DFT results

Crystal & Space group & Functional & Result \\
\hline
AgCs2AlF6 & Fm-3m & PBEsol & unit-cell volume 646.1 Å³; number of formula units Z 4 \\
sigma-phase Ta2Al & - & r2SCAN & cell volume 507.6 Å³; number of formula units Z 10 \\
WFe5Si & Amm2 & r2SCAN & cell volume V (Z = 2) 169.7 Å³; volume per atom 12.12 Å³ \\
Fe18Al20Si & P2/m & r2SCAN & unit cell volume (39 atoms) 512.1 Å³; volume per atom 13.13 Å³ \\
Cu2CdGeS2Se2 & Fmm2 & HSE06 & volume of the conventional unit cell (Z = 4) 694.1 Å³ \\
Ti2WPt & Fm-3m & EAM (force field) & volume of the unit cell 269.1 Å³; number of formula units Z 4; volume per atom 16.82 Å³ \\
K2CuVO5 & P21/m & r²SCAN+rVV10 & cell volume V (Z = 2) 295.2 Å³ \\
BaSrTi2O6 & Imm2 & MACE-MPA-0 (machine-learned potential) & unit cell volume 258.2 Å³; number of atoms in the cell 20 \\